Compound; Space group; Theory; Result
sodium bismuth sulfide; R-3m; r2SCAN meta-GGA; unit cell volume (hexagonal axes, Z = 3) 286.7 Å³
cubic Laves phase Rh2Ho; -; r2SCAN0; "unit cell volume 406.6 Å³; number of atoms in the cell 24"
samarium nickelate; Pnma; r2SCAN+U; unit cell volume (Z = 4) 219.0 Å³
InPd; P-6m2; PET-OMat-S (machine-learned potential); "unit cell volume 37.62 Å³; number of atoms in the cell 2"